Calculated properties

Boltzmann equation in PBEsol predicts that TiMg2O3 (P6_3/mmc) (temperature: 300) has a mean κL at room temperature (BTE, PBEsol) of 38.56 W/(m K), a smallest principal value of the PBEsol BTE lattice thermal conductivity tensor at room temperature of 25.62 W/(m K), a PBEsol-BTE phonon thermal conductivity anisotropy factor (maximum/minimum) at room temperature of 1.76, a phonon ⟨Γ/ω⟩ at room temperature (PBEsol, BTE) of 0.39 % and an interband tunnelling share of κ_lat at room temperature (Boltzmann equation, PBEsol functional) of 0.97 %.